| crystal | space group | functional | result |
|---|---|---|---|
| cubic Ba3SiS5 | P-43m | PBEsol+D4 | unit cell volume (Z = 1) 268.2 Å³ |
| Ni8Zn3Ga3Sn10 | P2 | r2SCAN | unit cell volume 417.4 Å³; number of formula units Z 1; volume per atom 17.39 Å³ |
| HgInGaTe4 | I-4 | r2SCAN | unit cell volume (14 atoms) 478.7 Å³ |
| tetragonal NbTaSe5 | P4/nmm | LDA | unit cell volume 392.0 Å³; number of formula units Z 2 |
| tetragonal FeCs2F6 | I4/mmm | r2SCAN+U | unit cell volume 360.5 Å³; number of formula units Z 2; volume per atom 20.03 Å³ |
| orthorhombic Al3RhCu2 | Cmmm | BLYP | unit cell volume (Z = 2) 167.7 Å³ |
| orthorhombic PdRb2I2Cl2 | Pmm2 | r2SCAN+rVV10 | unit cell volume 260.1 Å³; number of formula units Z 1 |
| orthorhombic NbTaZr2Ge2 | Immm | optB88-vdW | unit cell volume 226.4 Å³; number of atoms in the cell 12 |